{"formula": "orthorhombic HfO(NO3)2", "sg": "Immm, orthorhombic", "xc": "r2SCAN+rVV10", "total magnetic moment [μB per formula unit]": 0.00}
{"formula": "orthorhombic Y2CuO4", "sg": "Cmce, orthorhombic", "xc": "r2SCAN+U", "total spin moment per formula unit [μB]": 0.00}
{"formula": "orthorhombic Mg7Si2Te3", "sg": "Imm2, orthorhombic", "xc": "GGA-PBE", "total magnetic moment per formula unit [μB]": 0.00}
{"formula": "cubic HfCo4Zn", "sg": "F-43m, cubic", "xc": "HSE06 hybrid DFT", "remark": "doubtful", "total magnetic moment per formula unit [Bohr magnetons]": 6.53}
{"formula": "orthorhombic SrBe2Si2O7", "sg": "Pmn2_1, orthorhombic", "xc": "r2SCAN meta-GGA", "magnetic moment [μB/formula unit]": 0.00}
{"formula": "cubic LuFeTe3", "sg": "Pm-3m, cubic", "xc": "GGA-PBE", "remark": "doubtful; another spin order may be lower", "magnetic moment per formula unit [μB]": 2.71}
{"formula": "Mg9PtSi10P20", "sg": "I-4", "xc": "r2SCAN meta-GGA", "magnetic moment per formula unit [μB]": 0.00}
{"formula": "CdFe2AsO4", "sg": "C2/c", "xc": "r2SCAN+U", "magnetic moment per formula unit [μB]": 0.00}
{"formula": "hexagonal LaZn3N3", "sg": "P6_3/mmc, hexagonal", "xc": "HSE06 hybrid DFT", "total magnetic moment [μB/formula unit]": 0.00}
{"formula": "monoclinic FeTaTe3", "sg": "P2_1/m, monoclinic", "xc": "MS-B86bl", "remark": "other calculations of this phase find no net moment", "magnetic moment per formula unit [μB]": 2.20}
{"formula": "orthorhombic LaMnSi2", "sg": "Cmcm, orthorhombic", "xc": "SOGGA", "remark": "other calculations of this phase find no net moment", "total spin moment [μB/formula unit]": 1.85}
{"formula": "rhombohedral HfMn2Co9", "sg": "R-3m, rhombohedral", "xc": "r2SCAN meta-GGA", "total magnetic moment [μB/formula unit]": 22.34}
{"formula": "trigonal Cs2ZrF6", "sg": "P-3m1, trigonal", "xc": "HSE06 hybrid DFT", "net magnetic moment [μB per formula unit]": 0.00}
{"formula": "rhombohedral La3Si2", "sg": "R-3, rhombohedral", "xc": "r2SCAN meta-GGA", "remark": "the magnetic order is undecided", "net magnetic moment [μB/formula unit]": 2.26}
{"formula": "monoclinic Co2SbAs5", "sg": "C2/m, monoclinic", "xc": "GGA-PBE", "total magnetic moment per formula unit [Bohr magnetons]": 0.00}
{"formula": "Nb2Cr2C3", "sg": "C2/m", "xc": "r2SCAN+rVV10", "magnetic moment [μB/formula unit]": 0.00}